First-principles data

Q: What does DFT (r2SCAN) give for Heusler Co2ZrSn in Fm-3m?
A: The unscreened plasma energy of free electrons is 3.18 eV, the lowest plasmon is 17.40 eV, the sunlight absorbed by an opaque piece is 54 %, the daylight through a 10 nm film is 19 % and the mean interband ε2 from 800 to 2500 nm is 8.3.

Q: What does DFT (r2SCAN) give for MgNiSi3 in Cmmm, no. 65?
A: The unscreened plasma energy of free electrons is 4.81 eV, the least unscreened plasma energy over polarisations is 2.27 eV, the lowest plasmon is 17.89 eV, the sunlight absorbed by an opaque piece is 43 %, the daylight through a 10 nm film is 23 % and the width of hyperbolic range is 0.00 eV.